First-principles data

Q: What does r²SCAN with the coupling to phonons give for monoclinic Co$_3$BeSi$_4$ [C2/m, #12]?
A: The linear specific heat coefficient at the r2SCAN level is 13.24 mJ/(mol K²).

Task: estimate the PBEsol result for orthorhombic LiUFe$_4$Sb$_4$ [Cmmm, #65].
Answer: ρ$_{calc}$ 8.406 g/cm3, average nearest-neighbor distance ⟨d$_{NN}$⟩ 2.660 angstrom, a 5.018 angstrom, unit-cell edge length b 15.00 angstrom, c lattice constant 5.014 angstrom and average nearest-neighbor distance at the 5-coordinate Sb site 2.707 angstrom

Task: estimate the r2SCAN result for Gd-155 Mossbauer data on trigonal GdGeSbO$_6$ [P312, #149].
Answer: gadolinium isomer shift δ$_{IS}$ (rel. to source in SmPd$_3$ matrix) 0.55 mm/s, Gd Mössbauer quadrupole coupling constant e²qQ -4.15 mm/s, electric field gradient V$_{zz}$ at Gd -9.43 ×10²¹ V/m² and electric field gradient asymmetry η at the gadolinium nucleus 0.00

Task: estimate the r2SCAN result for monoclinic W$_4$B$_3$ [C2/m, #12].
Answer: theoretical E$_{gap}$ with SO coupling 0.00 eV

Task: estimate the r2SCAN result for orthorhombic Ag$_4$InSn$_2$Sb [Pmm2, #25] (remark: doubtful: it relaxed to a cell whose proportions differ from the given one's by over 8%).
Answer: density of states N(E) averaged over approximately E$_F$ ± 0.2 eV 0.353 states/eV per atom

Task: estimate the r²SCAN+rVV10 shifted to the HSE06 gap result for monoclinic Se$_2$Cl$_2$ [P2$_1$/c, #14].
Answer: refractive index along the b axis at 589 nm 2.11, refractive index n for 589 nm light polarised at 23° to the c axis 2.12 and principal refractive index at 589 nm (29° from a) 2.60

Q: What does r²SCAN with HSE06 band edges give for N replacing O in orthorhombic Rb$_2$Li$_{14}$Pb$_3$O$_{14}$ [Immm, #71] (crystallographic site 8l, atomic coordinates 0, 0.19, 0.37) (remark: further charges may be stable)?
A: The 300 K emission peak width (FWHM) for capture of a VBM hole by the -1 charge state is 0.57 eV.

Q: What does r2SCAN give for tetragonal FeRhGa$_2$ [P4/mmm, #123]?
A: The average Bader charge of Fe is 0.02 e, the average Bader charge of Rh is -0.70 e and the average Bader charge of Ga is 0.34 e.

Q: What does r2SCAN give for Mn replacing Ta (site 1 of 4) in triclinic Ta$_8$Nb$_2$C$_5$ [P$\bar{1}$, #2] (1/16 substitution)?
A: The a is 3.106 angstrom, the unit-cell edge length b is 7.309 angstrom, the c lattice constant is 9.587 angstrom, the mean dopant-site bond length (CN = 3) is 2.158 angstrom and the relative change in mean atomic volume is -0.811 %.

Task: estimate the PBEsol result for SrCu2 [P6/mmm] (on the lattice of SrZn2).
Answer: in-plane ρ$_0$ × λ (⊥ c) 13.48 10⁻¹⁶ Ω m² and (ρλ)_c 21.83 10⁻¹⁶ Ω m²

Q: What does r2SCAN give for a (10$\bar{1}$)-oriented monoclinic PbSn$_3$O$_5$ surface [P2$_1$, #4] (remark: perhaps lowered by a distortion)?
A: The surface energy per unit area is 0.17 J/m^2.

Task: estimate the r2SCAN result for a (001)-oriented orthorhombic Lu$_2$Te$_3$ surface [Fddd, #70] (d$_{slab}$ = 6.3 Å).
Answer: surface ionization energy 5.04 eV

Task: estimate the r²SCAN+rVV10 result for C6H3B3F9K3 [P-1].
Answer: B/G 2.65, longitudinal sound velocity v$_L$ 3.86 km/s, transverse sound velocity 1.93 km/s, Debye sound velocity v$_D$ 2.17 km/s, Debye temperature θ$_D$ 277 K and minimum phonon thermal conductivity 0.79 W/mK

Q: What does r2SCAN give for zinc-blende InAs [F-43m]?
A: The magnetic moment is 0.00 μB/atom.

Q: What does r2SCAN give for triclinic Li$_3$Al(BO$_3$)$_2$ [P$\bar{1}$, #2] (at a temperature of 300 K)?
A: The κ$_{lat}$ is 5.3 W/mK, the κ$_L$ (isotopically pure) is 5.4 W/mK, the κ$_{ph}$ with boundary scattering for 100 nm grains is 3.9 W/mK, the lattice thermal diffusivity is 2.0 mm²/s, the constant-volume heat capacity is 2.65 MJ/(m³ K) and the heat-capacity-weighted anharmonic phonon linewidth as a percentage of frequency is 2.6.

Q: What does r²SCAN+rVV10 with HSE06 band edges give for a Cmc2$_1$ SrBi$_2$Ta$_2$O$_9$(110)/I$\bar{4}$2d ZnGeAs$_2$(101) stack, lattice match 3?
A: The valence band offset (film relative to the substrate) is -3.31 eV and the conduction band offset (film relative to the substrate) is -0.594 eV.

Task: estimate the PBEsol result for trigonal Ru$_2$Pt$_7$ [P$\bar{3}$1m, #162].
Answer: K$_0$ 300 GPa

Task: estimate the r2SCAN result for orthorhombic Pb$_6$O(BO$_3$)$_3$F [Pbcm, #57].
Answer: V/N 16.5 A^3/atom

Q: What does r²SCAN+rVV10 give for C38H30S2 [P-1]?
A: The average Bader charge of C is -0.04 e, the average Bader charge of H is 0.03 e and the average Bader charge of S is 0.25 e.

Q: What does r2SCAN give for tetragonal ZrPd$_2$Cu [I4/mmm, #139]?
A: The second-order elastic constant C$_{11}$ is 218 GPa, the second-order elastic constant C$_{12}$ is 155 GPa, the second-order elastic constant C$_{13}$ is 137 GPa, the second-order elastic constant C$_{33}$ is 252 GPa, the second-order elastic constant C$_{44}$ is 76.0 GPa and the second-order elastic constant C$_{66}$ is 103 GPa.

Q: What does r²SCAN+rVV10 give for orthorhombic BaMgBi$_3$ [Pbcm, #57]?
A: The closest Mg–Bi contact distance is 2.93 angstrom, the shortest Bi–Bi distance is 3.07 angstrom and the closest Ba–Bi contact distance is 3.51 angstrom.

Q: What does r2SCAN give for ZnInGaSeS3 [P1]?
A: The vibrational free energy F$_{vib}$ at T = 50 K is 36 meV atom⁻¹, the vibrational free energy F$_{vib}$ at T = 100 K is 32 meV atom⁻¹, the vibrational free energy F$_{vib}$ at T = 200 K is 14 meV atom⁻¹, the vibrational free energy F$_{vib}$ at T = 298 K is -14 meV atom⁻¹, the vibrational free energy F$_{vib}$ at T = 600 K is -143 meV atom⁻¹ and the vibrational free energy F$_{vib}$ at T = 1000 K is -373 meV atom⁻¹.

Q: What does r2SCAN give for K2SnP2O7 [P21/c]?
A: The G-modulus is 18.1 GPa, the Young's modulus is 45.6 GPa, the ν is 0.26, the ρ$_{calc}$ is 3.20 g/cm3, the modulus of hydrostatic compression is 30.4 GPa and the A^U is 0.64.

Task: estimate the r²SCAN+rVV10 with HSE06 band edges result for Eu replacing In in wurtzite InP.
Answer: number of singly occupied orbitals in the 0 charge state 6 and number of singly occupied orbitals in the -1 charge state 7